Computed values

We ran SevenNet-l3i5 (machine-learned potential) on Na2OsS4 (P-62m) and found that its volume of the conventional unit cell (21 atoms) is 432.1 Å³ and its volume per atom is 20.58 Å³. We ran DFT (PBEsol) on tetragonal CaSb$_2$O$_4$ (I4/mmm) and found that its unit cell volume (14 atoms) is 207.8 Å³ and its volume per atom is 14.84 Å³.